Task: estimate the PET-OMat-S (machine-learned potential) result for rhombohedral GaAlO3 (R3c, no. 161).
Answer: unit cell volume (hexagonal axes, Z = 6) 281.5 Å³

Task: estimate the r²SCAN result for orthorhombic CaYSi2 (Pmma, no. 51).
Answer: unit cell volume 361.4 Å³, number of atoms in the cell 16 and volume per atom 22.59 Å³

Task: estimate the GGA-PBEsol result for cubic ordered K0.25Li0.75Br (Pm-3m, no. 221).
Answer: unit cell volume (8 atoms) 199.1 Å³

Task: estimate the PET-OMat-S (machine-learned potential) result for monoclinic TaVIr10 (C2/m, no. 12).
Answer: unit cell volume 350.9 Å³, number of atoms in the cell 24 and volume per atom 14.62 Å³

Task: estimate the r2SCAN+rVV10 result for CuCrTe4 (P2/m).
Answer: unit cell volume 156.9 Å³ and number of formula units Z 1

Task: estimate the r²SCAN result for cubic Sr4MgPd (F-43m, no. 216).
Answer: unit cell volume 3661 Å³, number of atoms in the cell 96 and volume per atom 38.14 Å³

Q: What does r2SCAN+rVV10 give for C5H11O6P (P-1)?
A: The unit cell volume is 398.4 Å³, the number of atoms in the cell is 46 and the volume per atom is 8.660 Å³.

Task: estimate the r2SCAN+rVV10 result for cubic YbPd3B (Pm-3m, no. 221).
Answer: unit cell volume 77.10 Å³ and number of formula units Z 1